Computed values

[QSGW] cesium magnesium antimonide (CsMg4Sb3) (P4/mmm, no. 123): QSGW direct band gap = 2.34 eV